DFT results

* Be₁₉N₁₂S (space group P6₃/mmc): r²SCAN cell volume 462.7 Å³, number of atoms in the cell 64, volume per atom 7.230 Å³
* FeSi-type CoGe: RPBE unit-cell volume (Z = 4) 102.1 Å³, volume per atom 12.77 Å³
* lead fluoride PbF₄ (space group I4₁/amd): r²SCAN+rVV10 volume of the conventional unit cell (20 atoms) 257.4 Å³
* barium tantalum oxide BaTa₂O₆ (space group P-31m): PET-OMAD-S (machine-learned potential) unit cell volume (9 atoms) 139.2 Å³